Simulation summary

Compound, Symmetry, Theory, Remark, Result
As3Ca3Ni2, Cmcm, r²SCAN, -, unit-cell volume (Z = 4) 629.1 Å³
Li4O5U, I4/m, r²SCAN+rVV10, -, volume of the unit cell 196.0 Å³; number of formula units Z 2
CdMgO3Zn, P3m1, GGA-PBEsol, -, volume of the conventional unit cell 79.37 Å³; number of formula units Z 1
Mn2O3, Pbca, r²SCANh, -, unit cell volume (80 atoms) 829.6 Å³; volume per atom 10.37 Å³
GaLiSb2Se5, P3m1, optB88-vdW, -, conventional cell volume 222.6 Å³; number of atoms in the cell 9; volume per atom 24.73 Å³
As2CaCdRb2, P-4m2, GGA-PBEsol, -, unit cell volume (6 atoms) 183.6 Å³; volume per atom 30.61 Å³
Mn3S2Se, I4/mmm, HSE06+D3, -, volume of the unit cell (12 atoms) 210.8 Å³; volume per atom 17.57 Å³
AsLaSeZn, R-3m, r²SCAN+rVV10, -, unit-cell volume (hexagonal axes) 636.0 Å³; number of formula units Z 6
ordered RbVBr0.5Cl2.5, Amm2, r²SCAN, "not the ground state; doubtful: the run may have ended in a false, metastable or unconverged electronic or spin state", unit cell volume (20 atoms) 518.9 Å³; volume per atom 25.94 Å³
ordered Zr0.5Ti0.5Si, Pmmm, PET-OMat-S (machine-learned potential), -, cell volume V 65.93 Å³; number of atoms in the cell 4
TiSn2Se6, R-3, PBE+D3(BJ), -, unit cell volume (hexagonal axes) 647.4 Å³; number of formula units Z 3
Cd2HgSe3, I-4m2, GGA-PBEsol, -, volume of the unit cell 340.5 Å³; number of atoms in the cell 12; volume per atom 28.37 Å³